Calculated properties

BaLi2SiS4 (space group I-42m, no. 121) | DFT (r2SCAN) | κL along the highest-κ direction at 300 K (r2SCAN, BTE) 3.28 W/(m K)
Bi2TeS2 (space group R3m, no. 160), temperature: 300 | r²SCAN+rVV10 | κL along the highest-κ direction at 300 K (r2SCAN, BTE) 2.18 W/(m K) | r2SCAN-BTE orientationally averaged lattice thermal conductivity at 300 K in the isotopically pure limit 1.75 W/(m K) | 4-phonon to total scattering rate ratio for heat-carrying modes (phonon BTE, r2SCAN, 300 K) 8.5 % | r2SCAN BTE mean free path Λ50 at 50% thermal conductivity accumulation at 300 K 42.7 nm | r2SCAN-BTE κl ∥ a at 300 K 2.18 W/(m K) | r2SCAN lattice thermal conductivity κL in the b direction at 300 K from the phonon Boltzmann equation 2.18 W/(m K)